DFT results

* BaHfF6 (Cmme): DFT (r2SCAN) energy above hull (E_hull) 9 meV per atom, cohesive energy 5.89 eV/atom, crystallographic density D_x 6.01 g/cm^3, ΔH_f (incl. SOC) -4.180 eV/atom
* triclinic Rb4Ga2S5 (P-1): r2SCAN+rVV10 energy above hull (E_hull) 4 meV per atom, cohesive energy 3.55 eV/atom, crystallographic density D_x 3.38 g/cm^3
* monoclinic HNO3 (P21/c): r2SCAN+rVV10 energy above hull (E_hull) 0.0 meV per atom, cohesive energy 3.64 eV/atom, crystallographic density D_x 2.07 g/cm^3; vs experiment: density 1.895 g/cm³ (single crystal, calculated from lattice constants, X-ray)
* monoclinic Ca3(SeO3)2Cl2 (C2): DFT (r2SCAN) energy above hull (E_hull) 0.0 meV per atom, cohesive energy 4.61 eV/atom, crystallographic density D_x 3.39 g/cm^3
* InTeI (P21/c): r2SCAN+rVV10 energy above hull (E_hull) 0.0 meV per atom, cohesive energy 2.73 eV/atom, crystallographic density D_x 5.24 g/cm^3, ΔH_f (incl. SOC) -0.522 eV/atom; vs experiment: density 5.07 g/cm³ (monoclinic, experimental density, not X-ray)
* Rb4CaU3S12 (Im-3m): r2SCAN+rVV10 energy above hull (E_hull) 62 meV per atom, cohesive energy 4.56 eV/atom, crystallographic density D_x 4.43 g/cm^3, ΔH_f (incl. SOC) -1.562 eV/atom
* tetragonal SrVO3 (P4/mbm): r2SCAN+U energy above hull (E_hull) 0.0 meV per atom, crystallographic density D_x 5.39 g/cm^3
* trigonal CaBe2As2 (P-3m1): DFT (r2SCAN) energy above hull (E_hull) 0.0 meV per atom, cohesive energy 3.84 eV/atom, crystallographic density D_x 3.92 g/cm^3
* tetragonal Na4NpS5 (I4/m): DFT (r2SCAN) energy above hull (E_hull) 73 meV per atom, cohesive energy 3.72 eV/atom, crystallographic density D_x 3.67 g/cm^3, ΔH_f (incl. SOC) -1.390 eV/atom
* monoclinic Cs4V2O7 (C2/m): DFT (r2SCAN) energy above hull (E_hull) 0.0 meV per atom, cohesive energy 4.93 eV/atom, crystallographic density D_x 4.36 g/cm^3
* Ta3O6N (Cm): DFT (r2SCAN) energy above hull (E_hull) 9 meV per atom, cohesive energy 7.38 eV/atom, crystallographic density D_x 7.89 g/cm^3, ΔH_f (incl. SOC) -2.803 eV/atom
* BaFeTeO6 (P312): r2SCAN+U energy above hull (E_hull) 13 meV per atom, crystallographic density D_x 5.14 g/cm^3, ΔH_f (incl. SOC) -1.817 eV/atom
* monoclinic BaV2F8 (C2/m): r2SCAN+U energy above hull (E_hull) 64 meV per atom, crystallographic density D_x 4.38 g/cm^3
* orthorhombic TlAg2PO4 (I222): DFT (r2SCAN) energy above hull (E_hull) 0.0 meV per atom, cohesive energy 4.21 eV/atom, crystallographic density D_x 7.22 g/cm^3, ΔH_f (incl. SOC) -1.362 eV/atom
* CuMn2InSe4 (I-42m): r2SCAN+rVV10 energy above hull (E_hull) 17 meV per atom, cohesive energy 3.78 eV/atom, crystallographic density D_x 5.16 g/cm^3
* monoclinic Tl2MnBr4 (P21/m): r2SCAN+U+rVV10 energy above hull (E_hull) 49 meV per atom, crystallographic density D_x 5.64 g/cm^3, ΔH_f (incl. SOC) -0.999 eV/atom
* triclinic RbTlCo2Br8 (P-1): r2SCAN+U+rVV10 energy above hull (E_hull) 161 meV per atom, crystallographic density D_x 4.38 g/cm^3, ΔH_f (incl. SOC) -0.705 eV/atom
* orthorhombic Ba2CuUS5 (Cmc21): r2SCAN+rVV10 energy above hull (E_hull) 7 meV per atom, cohesive energy 5.15 eV/atom, crystallographic density D_x 5.36 g/cm^3, ΔH_f (incl. SOC) -1.830 eV/atom
* tetragonal CsTl(SeH)2 (I4/m): r2SCAN+rVV10 energy above hull (E_hull) 21 meV per atom, cohesive energy 2.75 eV/atom, crystallographic density D_x 5.42 g/cm^3, ΔH_f (incl. SOC) -0.526 eV/atom
* NaCuPd2F8 (C2/m): r2SCAN+U energy above hull (E_hull) 58 meV per atom, crystallographic density D_x 4.82 g/cm^3
* monoclinic Bi2ZnPtO6 (P21/c): DFT (r2SCAN) energy above hull (E_hull) 44 meV per atom, cohesive energy 4.02 eV/atom, crystallographic density D_x 10.14 g/cm^3, ΔH_f (incl. SOC) -1.065 eV/atom
* orthorhombic K2MgTe2 (Ibam): r2SCAN+rVV10 energy above hull (E_hull) 0.0 meV per atom, cohesive energy 2.97 eV/atom, crystallographic density D_x 3.22 g/cm^3, ΔH_f (incl. SOC) -1.225 eV/atom
* KH2PO4 (P21/c): DFT (r2SCAN) energy above hull (E_hull) 12 meV per atom, cohesive energy 4.49 eV/atom, crystallographic density D_x 2.35 g/cm^3; vs experiment: KH2PO4 (tetragonal, I-42d): density 2.338 g/cm³ (specific gravity)
* hexagonal La3MnAlS7 (P63): DFT (r2SCAN) energy above hull (E_hull) 0.0 meV per atom, cohesive energy 5.34 eV/atom, crystallographic density D_x 4.34 g/cm^3